GGA-PBEsol predicts that monoclinic Zn3MgO4 (Pm) has a unit-cell volume of 94.85 Å³ and a number of atoms in the cell of 8.

r²SCAN gives Ta4Re2MoIr (Pmmm) a unit cell volume of 130.2 Å³ and a number of atoms in the cell of 8.

GGA-PBEsol gives TiMo2In2C2 (P63/mmc) a unit cell volume (Z = 2) of 198.7 Å³.

HSE gives cubic antiperovskite Ca3GeO (Pm-3m) a unit cell volume of 105.4 Å³ and a number of formula units Z of 1.

GGA-PBEsol predicts that hexagonal Al4Zr5 (P6_3/mcm) has a cell volume V (18 atoms) of 348.1 Å³.

r2SCAN+rVV10 predicts that tetragonal NiPt2Ta (I4/mmm) has a cell volume V of 115.4 Å³ and a number of atoms in the cell of 8.

r²SCAN predicts that rhombohedral Al6NiY2Si4 (R-3m) has a unit cell volume (hexagonal axes) of 734.8 Å³ and a number of atoms in the cell of 39.

DFT-LDA gives cubic perovskite HfSrO3 a unit-cell volume of 67.25 Å³ and a number of formula units Z of 1.

GGA-PBEsol predicts that hexagonal Li3P has a unit cell volume (8 atoms) of 117.0 Å³.

GGA-PBE predicts that hexagonal MgCu6O4 (P6_3mc) has a unit cell volume of 255.3 Å³ and a number of formula units Z of 2.

GGA-PBEsol gives tetragonal B2NP (P-4m2) a cell volume V of 68.22 Å³, a number of atoms in the cell of 8 and a volume per atom of 8.528 Å³.

r²SCAN gives orthorhombic V3GeN (Cmcm) a cell volume V of 235.1 Å³, a number of atoms in the cell of 20 and a volume per atom of 11.75 Å³.

GGA-PBEsol predicts that monoclinic Al4Ga4N7P (Cm) has a cell volume V of 380.4 Å³ and a number of atoms in the cell of 32.

r²SCAN predicts that NaCl-type PaC has a unit-cell volume (8 atoms) of 131.7 Å³ and a volume per atom of 16.46 Å³.

GGA-PBEsol predicts that rhombohedral Al2PSb (R3m) has a cell volume V (hexagonal axes) of 295.6 Å³, a number of atoms in the cell of 12 and a volume per atom of 24.63 Å³.

GGA-PBE gives tetragonal Ni3Pd (P4/mmm) a unit cell volume (8 atoms) of 96.88 Å³ and a volume per atom of 12.11 Å³.

WC gives cubic GaAu2Mg (Fm-3m) a conventional cell volume of 273.5 Å³ and a number of atoms in the cell of 16.

r²SCAN predicts that cubic Cr2BaS5 (Fd-3m) has a volume of the unit cell (128 atoms) of 3213 Å³ and a volume per atom of 25.10 Å³.

r²SCAN predicts that metanatrolite (Na2Al2Si3O10) (C2) has a unit-cell volume (68 atoms) of 848.6 Å³.

MACE-MPA-0 (machine-learned potential) predicts that monoclinic La6As2SbBi3 (C2/m) has a unit cell volume (24 atoms) of 820.2 Å³ and a volume per atom of 34.17 Å³.

GGA-PBEsol predicts that wurtzite AgBr (P6_3mc) has a unit-cell volume (Z = 2) of 115.6 Å³.

HSE predicts that hexagonal YLaO3 (P-6m2) has a unit cell volume of 102.3 Å³ and a number of atoms in the cell of 5.

PET-OMAD-S (machine-learned potential) gives trigonal PdTe2 (P-3m1) a unit cell volume of 71.26 Å³, a number of formula units Z of 1 and a volume per atom of 23.75 Å³.

GGA-PBEsol predicts that tetragonal YBaAs (I4/mmm) has a volume of the conventional unit cell of 328.1 Å³ and a number of formula units Z of 4.